orthorhombic Th2ZnMgN4 [#25] | RS-DDH | calculated band gap 1.53 eV
hexagonal GaPtZr [#194], -0.75% uniaxial strain along [11-20] | PET-MAD-S 1.6 (machine-learned potential) | total energy per atom referenced to zero strain 0.516 meV atom⁻¹ | axial stress under uniaxial loading (tensile positive) -1.278 GPa
rhombohedral GaIn2Y2N5 [#166], on the lattice of Sc2In2GaN5 | GGA-PBEsol | min. optical phonon freq. at Γ (imag. as negative) 86.31 cm-1 | one-third of the trace of the high-frequency dielectric tensor 8.733 | static refractive index n(0) averaged over directions 2.955 | optical birefringence (extraordinary minus ordinary) -0.082
orthorhombic SeO2 [#19] | r2SCAN and r2SCAN+rVV10 | optical permittivity ε_opt 4.03 | ε_ion 6.30 | n 2.01 | refractive index anisotropy (Δn) 0.289 | electronic zero-frequency reflectivity R(0) 0.112 | electronic contribution to the polarizability 5.15 Å³ per formula unit [measured: SeO2 (P42/mbc): refractive index 1.76 (at 589 nm), size of the birefringence 0.03 (at 589 nm)]
rhombohedral Zn4Pt3 [#166] | r²SCAN | heat of formation -0.52 eV atom⁻¹
defect chalcopyrite In2ZnTe4 | r2SCAN and r2SCAN+rVV10 | highest linear electro-optical (Pockels) coefficient 6.22 pm/V | maximum electro-optic figure of merit n³r 161 pm/V | largest n³r divided by the dielectric constant along the field 13.8 pm/V
tetragonal Ga2AuCuSe4 [#121] | r²SCAN | density of states at the Fermi level with spin-orbit coupling 0.00 per eV per atom
trigonal Rb3Nb3O12B2 [#157] | r²SCAN | conduction-band effective mass parallel to the ab plane 1.2 m_e | me* along c 0.52 m_e
orthorhombic Sb3As [#25] | HSE | calculated band gap in the presence of spin-orbit coupling 0.00 eV
rhombohedral Zn4SeS3 [#160], antisite S on the Zn sublattice, site 3a at 0 0 0.5 | r2SCAN with HSE06 band edges (remark: further charges may be stable) | FWHM at 300 K of the luminescence from hole capture by a centre of charge -1 0.52 eV
hexagonal AuV4C3 [#194], Ni at the Au position, 12.5% Ni | r²SCAN | density of states within about 0.4 eV of the Fermi energy 0.572 states/eV per atom
Rb3Pu(PO4)2 [C2/m] | r²SCAN | net magnetization 0.36 Bohr magnetons per atom